We ran r²SCAN on ZnAu2Y (space group R-3m) and found that its interband contribution to ε_2 at 0.5 eV is 52, its interband contribution to ε_2 at 0.75 eV is 26, its interband contribution to ε_2 at 1 eV is 16, its interband contribution to ε_2 at 1.25 eV is 14, its interband contribution to ε_2 at 1.5 eV is 13 and its interband contribution to ε_2 at 2 eV is 9.8.
We ran r²SCAN on Sn3AgSr2 (space group Fmmm) and found that its interband contribution to ε_2 at 0.5 eV is 20, its interband contribution to ε_2 at 0.75 eV is 19, its interband contribution to ε_2 at 1 eV is 17, its interband contribution to ε_2 at 1.25 eV is 14, its interband contribution to ε_2 at 1.5 eV is 14 and its interband contribution to ε_2 at 2 eV is 24.
When YMnCoSi2 (space group I-4m2) is calculated with r²SCAN, the interband contribution to ε_2 at 0.5 eV is 34, the interband contribution to ε_2 at 0.75 eV is 28, the interband contribution to ε_2 at 1 eV is 36, the interband contribution to ε_2 at 1.25 eV is 29, the interband contribution to ε_2 at 1.5 eV is 20 and the interband contribution to ε_2 at 2 eV is 15.
When CsCl-type MgY is calculated with r²SCAN, the interband contribution to ε_2 at 3 eV is 8.2 and the interband contribution to ε_2 at 5 eV is 7.1.